Cr7NiMo8B8 [Cm] / GGA-PBEsol / cell volume: 505.7 Å³ / number of atoms in the cell: 48 / volume per atom: 10.54 Å³
Ag16Cd8GeSi7S32 [Cm] / r2SCANh / volume of the unit cell: 2858 Å³ / number of formula units Z: 2
perovskite BaSnO3 / GGA-PBE / cell volume: 75.27 Å³ / number of atoms in the cell: 5 / volume per atom: 15.05 Å³
Ti8Al4CN3 [P-3m1] / r2SCAN meta-GGA / unit-cell volume (16 atoms): 212.0 Å³ / volume per atom: 13.25 Å³
Ga2Ge [Pmma] / r2SCAN meta-GGA / unit-cell volume (Z = 4): 239.9 Å³
Pd / GGA-PBE / volume of the conventional unit cell (4 atoms): 61.39 Å³
NaPF6 [Fm-3m] / GGA-PBE / conventional cell volume: 490.1 Å³ / number of atoms in the cell: 32
TaWTi3C5 [R3m] / PET-MAD-S 1.6 (machine-learned potential) / conventional cell volume (hexagonal axes): 311.9 Å³ / number of formula units Z: 3 / volume per atom: 10.40 Å³
Mn2Co4GaSn [R-3m] / MACE-MPA-0 (machine-learned potential) / unit cell volume (hexagonal axes): 303.7 Å³ / number of formula units Z: 3 / volume per atom: 12.66 Å³
InSb2Te4 [R-3m] / vdW-DF3-opt2 / unit cell volume (hexagonal axes): 664.4 Å³ / number of atoms in the cell: 21
C40 VSi2 [P6422] / r2SCAN meta-GGA / volume of the conventional unit cell: 112.6 Å³ / number of formula units Z: 3
LiNiP [P4/nmm] / r2SCAN meta-GGA / volume of the unit cell (6 atoms): 79.50 Å³
CaPdGa2Ge [I4mm] / r2SCAN meta-GGA / cell volume V: 190.7 Å³ / number of atoms in the cell: 10 / volume per atom: 19.07 Å³
IrInO4 [P21/c] / CHGNet 0.3.0 (machine-learned potential) / unit cell volume (12 atoms): 145.6 Å³ / volume per atom: 12.14 Å³
YZr2Ni [P4mm] / HSE06 hybrid DFT / volume of the conventional unit cell (4 atoms): 87.55 Å³
EuGaPb [P63/mmc] / SevenNet-0 (machine-learned potential) / volume of the conventional unit cell: 347.4 Å³ / number of atoms in the cell: 12
BeAg2TiS4 [I-42m] / GGA-PBEsol / unit cell volume (16 atoms): 312.2 Å³ / volume per atom: 19.51 Å³
NbMoSe2Te2 [Pm] / PBE+D3(BJ) / volume of the conventional unit cell (12 atoms): 274.4 Å³
BaScAu2Ga2 [P-3m1] / PET-OMAD-S (machine-learned potential) / cell volume (Z = 1): 134.8 Å³
Fe5Rh7Sn4 [I222] / GGA-PBE / unit cell volume (Z = 2): 482.6 Å³
SrMgTe2 [I4/mcm] / r2SCAN+rVV10 / unit cell volume (Z = 4): 488.2 Å³
HfGeO4 [P21212] / HSE06 hybrid DFT / unit cell volume: 127.1 Å³ / number of atoms in the cell: 12
Nb10Mo [C2/m] / MACE-MPA-0 (machine-learned potential) / cell volume V (22 atoms): 394.8 Å³
C40 TaGe2 / PET-MAD-S 1.6 (machine-learned potential) / cell volume V: 143.3 Å³ / number of formula units Z: 3 / volume per atom: 15.92 Å³
Co2Ag2AlP [P3m1] / SevenNet-l3i5 (machine-learned potential) / unit-cell volume (6 atoms): 88.09 Å³ / volume per atom: 14.68 Å³
Mn2IrGe [F-43m] / GGA-PBEsol / unit-cell volume: 200.6 Å³ / number of formula units Z: 4 / volume per atom: 12.54 Å³
Cs4Ca4AsPSb2 [I4mm] / HSE06 hybrid DFT / unit cell volume: 960.7 Å³ / number of formula units Z: 2
Nb2Ti2CN3 [Cmmm] / GGA-PBE / unit cell volume: 167.5 Å³ / number of formula units Z: 2
Al4AsSb3 [R3m] / GGA-PBE / cell volume (hexagonal axes): 688.1 Å³ / number of formula units Z: 3
TaMo3C4 [Cmmm] / PET-OMAD-S (machine-learned potential) / cell volume (16 atoms): 165.9 Å³
BaTiS4 [C2/c] / r2SCAN meta-GGA / unit cell volume: 670.8 Å³ / number of atoms in the cell: 24 / volume per atom: 27.95 Å³
Cs2CuCl4 [Pnma] / revPBE / volume of the unit cell: 1100 Å³ / number of formula units Z: 4 / volume per atom: 39.29 Å³